Computed values

formula	symmetry	method	result
Ir$_{2}$V$_{11}$Si$_{3}$	#25	r2SCAN	unit-cell volume 208.6 Å³; number of atoms in the cell 16
CuHg$_{5}$	#123	PET-MAD-S 1.6 (machine-learned potential)	unit-cell volume (Z = 1) 136.3 Å³
RbNa2P	Pmmn	HSE12s	unit-cell volume 239.2 Å³; number of formula units Z 2
Au	Im-3m	r2SCAN	unit-cell volume 35.73 Å³; number of atoms in the cell 2